| compound | space group | functional | remark | formation energy [eV per atom] |
|---|---|---|---|---|
| Y3Ge5 | Fdd2 | DFT-r2SCAN | - | -0.77 |
| HfTa2VS8 | P2/m | HSE06+D3(BJ) | doubtful: it includes the strain energy of another functional's geometry | -1.38 |
| RuB2 | Pmmn | DFT-HSE06 | - | -0.39 |
| BiLaRb2Te4 | P2/m | DFT-r2SCAN | - | -1.24 |